First-principles data

According to HSE, a sheet of BiSbSeTe2 (R3m) (2 layers) has a computed band gap of 1.00 eV.
According to GW (G0W0@PBE), SrBaRbO₆Br (R3m, #160) (cell parameters taken from RbBaSrO₆I) has a computed band gap of 2.99 eV.
At the r²SCAN level, Pt₂Pd₇ (P-31m, #162) shows a computed band gap of 0.00 eV.
At the r2SCAN+rVV10 level, VBiO₄ (Pbcn, #60) shows a computed band gap of 2.71 eV.
At the LDA level, 3R-WS₂ (R3m, #160) shows a computed band gap of 0.85 eV. As measured, it has an optical gap of 2.07 eV (3R).
At the r2SCAN+rVV10 level, Bi₂Ag₂La (P4/nmm, #129) shows a computed band gap of 0.00 eV.
According to LDA, Al₃Nb₄ (I4/mmm, #139) has a computed band gap of 0.00 eV.
According to GW (G0W0@r2SCAN), BaO3 (Aea2) has a computed band gap of 5.63 eV.
According to HSE06+D3(BJ), C₁₀H₈Cl₂AuI₂N₂ (P-1, #2) (remark: doubtful: a missing or small moment may come from starting with too little spin, or none) has a computed band gap of 0.00 eV.
At the HSE12 level, Pd₂SrSiP (I4mm, #107) shows a computed band gap of 0.00 eV.
At the HSE level, Al₂CaBa₂As₄ (C2/m, #12) shows a computed band gap of 0.89 eV.
According to BEEF-vdW, Cu₃Ti (Pm-3m, #221) has a computed band gap of 0.00 eV.
At the rSCAN level, GeAl₂ZrO₆ (P-3m1, #164) shows a computed band gap of 0.00 eV.
At the HSE level, InS (Pnnm) (+2.25% shear strain between [010] and [100]) shows a computed band gap of 2.10 eV. Measurements on unstrained InS (orthorhombic, Pnnm) find a band gap of 2.07 eV (4.2 K).
At the HSE level, V₃LiNa₄O₈ (C2/m, #12) shows a computed band gap of 2.09 eV.
According to r2SCAN+rVV10, ordered Mg₀.₅Cd₀.₅SnP₂ (I-4, #82) has a computed band gap of 1.34 eV.
According to PBE0, zinc-blende CdSe (F-43m, #216) (biaxially strained by +3% in the (111) plane, cell otherwise fixed) has a computed band gap of 1.66 eV. Experimentally, unstrained CdSe (zincblende, F-43m) has a band gap of 1.7 eV (300 K).
At the HSE level, CaB₂F₈ (R-3, #148) shows a computed band gap of 11.00 eV.
At the HSE level, MnBaKCl₅ (C2/c, #15) shows a computed band gap of 5.56 eV.
According to r2SCAN+U, MoCu₂O₄ (Cmc2₁, #36) has a computed band gap of 1.13 eV.
According to HSE06+D3, Ag₂SrGeS₄ (P3₂21, #154) has a computed band gap of 2.44 eV. Experiment gives Ag2SrGeS4 (tetragonal) a band gap of 1.73 eV.
At the HSE level, Mg4VO5 (I4/m) (remark: not the ground state) shows a computed band gap of 2.72 eV.
At the HSE06+D3(BJ) level, InGa3Te2Se2 (R3m) (+1% biaxial strain in the (0001) plane, other dimensions held) shows a computed band gap of 0.69 eV.
According to HSE, EuSeO4 (Cmcm) has a computed band gap of 1.55 eV.
According to HSE, AuZr (Cmcm, #63) (cell parameters taken from ZrRh) has a computed band gap of 0.00 eV.
At the r2SCAN+rVV10 level, Sr₃AsN (Pnma, #62) shows a computed band gap of 1.10 eV.
At the HSE level, C₁₂H₂₄Al₂F₁₂N₂₄Zn₃ (R-3, #148) shows a computed band gap of 5.60 eV.
According to HSE, Zn₃Hg₃SeTe₅ (P3m1, #156) (at 1.5 GPa) has a computed band gap of 0.39 eV.
According to r2SCAN+rVV10, AuCdCsTe₂ (Cmme, #67) has a computed band gap of 2.13 eV.
According to HSE, RbK2Cu3Sb2 (R-3m) (on the lattice of RbK2Cu3As2) has a computed band gap of 1.63 eV.
At the LAK level, In₂Na₂GeSe₆ (Cc, #9) shows a computed band gap of 2.05 eV. When In2Na2GeSe6 (Cc) is measured, the band gap is 2.47 eV (monoclinic).
At the HSE level, WO₃ (Iba2, #45) shows a computed band gap of 3.27 eV. When WO3 (P21/c) is measured, the band gap is 2.8 eV (approximate).